Simulation summary

Task: estimate the HSE06 result for monoclinic HfO₆PuSr₂ (C2/m).
Answer: calculated least direct gap 3.49 eV

Q: What does r2SCAN+U give for monoclinic F₇MnV (C2/m)?
A: The shear modulus is 18 GPa and the Young's modulus is 44 GPa.

Task: estimate the r2SCAN+U result for monoclinic NiO₆Pd₂Rb₂ (C2/m).
Answer: quadrupole coupling size (Ni) 3.60 MHz and highest NQR line (Ni) 1.87 MHz

Q: What does r2SCAN give for rhombohedral O₁₂SbTm₆ (R3̄)?
A: The net spin moment without 4f moments (with spin-orbit coupling) is 1.00 μB per formula unit.

Task: estimate the r2SCAN+U result for ScHfWO6 (P42nm).
Answer: gap slope with pressure -5.0 meV/GPa, calculated gap slope with log volume 1.10 eV, calculated least direct gap slope with log volume 1.12 eV, log moment slope with log volume 0.25 and hydrostatic bulk modulus 220 GPa

Task: estimate the r2SCAN+U result for cubic AgF₆FeK₂ (Fm3̄m).
Answer: electron density of states mass 49 m_e, effective density of conduction states at 300 K 8.6e+21 per cm³, distance to the next conduction band of its spin 0.00 eV, hole mass 1.7 m_e, hole density of states mass 3.0 m_e and effective density of valence states at 300 K 1.3e+20 per cm³

Task: estimate the PET-OMat-S (machine-learned potential) result for BaAu2InBi (I-4m2).
Answer: bulk modulus 54 GPa

Task: estimate the r2SCAN+rVV10 result for AuPS2 (Cm).
Answer: electron mass within layers 0.31 m_e, electron density of states mass 1.3 m_e, effective density of conduction states at 300 K 3.9e+19 per cm³, distance to the next conduction band 3.03 eV, hole mass 0.85 m_e and hole mass within layers 0.73 m_e

Q: What does r2SCAN+U give for monoclinic F₈NpPu₂ (C2/m)?
A: The nearest neighbours (Np–F) is 2.37 Å and the nearest neighbours (Pu–F) is 2.41 Å.

Q: What does r2SCAN give for monoclinic Ir₃LaO₁₂Ra₄ (C2/m)?
A: The hole mass (along a) is 1.7 m_e, the hole mass (along b) is 4.0 m_e and the hole mass (normal to the ab plane) is 16 m_e.

Q: What does derived from VASP (r2SCAN) and from the RPA on formation and cohesion (on r2SCAN's orbitals) give for monoclinic C₅Nb₆ (C2/m)?
A: The excess of the RPA's formation energy over the functional's is -0.019 eV per atom.

Task: estimate the r2SCAN result for orthorhombic Cu₃La₂Zn₅ (Ibam).
Answer: interband ε2 (3 eV) 9.0 and interband ε2 (5 eV) 6.1

Task: estimate the r2SCAN+rVV10 result for triclinic C₆H₈GdNO₉S (P1̄).
Answer: mean Bader charge (N) -1.34 e, mean Bader charge (H) 0.43 e, mean Bader charge (Gd) 2.33 e, mean Bader charge (C) 0.59 e, mean Bader charge (O) -1.34 e and mean Bader charge (S) 4.08 e

Q: What does r2SCAN give for trigonal Pd₃Sc₂Zn (P3̄m1)?
A: The permittivity at 633 nm (ε1) is -4.6 and the permittivity at 633 nm (ε2) is 5.5.

Task: estimate the r2SCAN result for a sheet of O₄PtSn.
Answer: electron affinity 5.18 eV

Q: What does r2SCAN+U and HSE06 give for triclinic CoCuO₇P₂ (P1)?
A: The strongest infrared line is 1071 cm-1, the strongest infrared line's intensity is 1585 km/mol, the total infrared intensity is 9101 km/mol and the highest polar longitudinal frequency is 1236 cm-1.

Q: What does r2SCAN give for orthorhombic Ba₃Cu₂F₁₂ (Pnnm)?
A: The calculated band gap is 1.49 eV.

Q: What does HSE06 give for tetragonal B₂BeO₄ (I4̄) (temperature: 300, grain: 20)?
A: The lattice thermal conductivity in its best direction at 300 K by the Boltzmann equation in HSE06 is 174.05 W/(m K), the mean lattice thermal conductivity with one isotope of each element at 300 K by the Boltzmann equation in HSE06 is 157.44 W/(m K), the share of the heat-carrying phonons' scattering that is by four-phonon collisions at 300 K by the Boltzmann equation in HSE06 is 1.4 %, the free path beyond which half of the heat is carried at 300 K by the Boltzmann equation in HSE06 is 140.0 nm, the lattice thermal conductivity along a at 300 K by the Boltzmann equation in HSE06 is 140.98 W/(m K) and the lattice thermal conductivity along b at 300 K by the Boltzmann equation in HSE06 is 140.98 W/(m K).

Task: estimate the r2SCAN result for orthorhombic Ge₂Ni₈Si (Immm).
Answer: volume 11.3 Å³ per atom

Q: What does r2SCAN+rVV10 give for monoclinic GaPS₂Se₂ (P2₁/c)?
A: The volume is 24.7 Å³ per atom.

Task: estimate the r2SCAN result for tetragonal AlGe₂Y₂ (P4/mbm).
Answer: field gradient Vzz (Y) 3.59 ×10²¹ V/m², field gradient's asymmetry (Y) 0.66, field gradient Vzz (Al) -1.32 ×10²¹ V/m², field gradient's asymmetry (Al) 0.00, quadrupole coupling size (Al) 4.68 MHz and highest NQR line (Al) 1.41 MHz

Task: estimate the PBEsol+DMFT at 600 K with a fixed double counting result for monoclinic Mo₂S₄V (C2/m) (double counting: fixed, kelvin: 600).
Answer: magnetic ions' share of the states at the poorer edge of the gap by DMFT, taken as 0 if there is no gap or a wide band sets it 0.00 %

Task: estimate the r2SCAN and r2SCAN+rVV10 result for KAl2(PO4)2F·4H2O (Pba2) (remark: signs depend on the cell's orientation).
Answer: ions' part of the Pockels coefficient (r42) -1.72 pm/V, ions' part of the Pockels coefficient (r51) -1.00 pm/V, ions' part of the Pockels coefficient (r13) -0.89 pm/V, ions' part of the Pockels coefficient (r23) -0.69 pm/V and ions' part of the Pockels coefficient (r33) -0.42 pm/V

Task: estimate the PET-OMAD-S (machine-learned potential) result for tetragonal Ru₂TaV₃ (P4/mmm).
Answer: elastic constant C44 88.28 GPa, Poisson's ratio (Hill average) 0.345, longitudinal speed of sound in a polycrystal 5.528 km/s, transverse speed of sound in a polycrystal 2.691 km/s and elastic Debye temperature 375.6 K